Simulation summary

formula	space group	method	remark	result
MgB7	#74	r2SCAN + SOC	-	undoped Seebeck coefficient (a, 900 K) -252 μV/K; undoped Seebeck coefficient (b, 900 K) -473 μV/K; undoped Seebeck coefficient (c, 900 K) -42 μV/K
MgNi3B2	#181	r2SCAN + SOC	The undoped crystal's own electrons and holes change the coefficient by 10 μV/K or more up to 10²¹ per cm³ at 300 K, up to 10²¹ at 600 K and up to 10²¹ at 900 K, and the second set's often at heavier doping and lower temperature too. Those values hang on the overlap, and on giving electrons and holes the same relaxation time. r2SCAN can close a real gap	undoped Seebeck coefficient (300 K) 28 μV/K; undoped Seebeck coefficient (600 K) 35 μV/K; undoped Seebeck coefficient (900 K) 26 μV/K
Ba2YGeS5	#36	r2SCAN + SOC	The undoped crystal's own electrons and holes change the coefficient by 10 μV/K or more up to 10²¹ per cm³ at 300 K, up to 10²¹ at 600 K and up to 10²¹ at 900 K, and the second set's often at heavier doping and lower temperature too. Those values, of which some even have their sign reversed, hang on the overlap, and on giving electrons and holes the same relaxation time. r2SCAN can close a real gap. HSE06 gives these bands no gap	undoped Seebeck coefficient (c, 300 K) 13 μV/K; undoped Seebeck coefficient (c, 600 K) 24 μV/K; undoped Seebeck coefficient (c, 900 K) 32 μV/K
rocksalt CaPo	-	HSE06 + SOC	-	undoped Seebeck coefficient (900 K) -61 μV/K